Calculated properties

[DFT-r2SCAN] rocksalt LiBr: unit cell volume (8 atoms) = 166.0 Å³
[optB88-vdW] ZnSe (R3m): unit cell volume (hexagonal axes, Z = 9) = 419.4 Å³, volume per atom = 23.30 Å³
[DFT-r2SCAN] Pb15Pd2 (#87): unit cell volume (34 atoms) = 1001 Å³
[PET-OMat-S (machine-learned potential)] ZnCoV4 (#123): unit cell volume (Z = 1) = 77.92 Å³, volume per atom = 12.99 Å³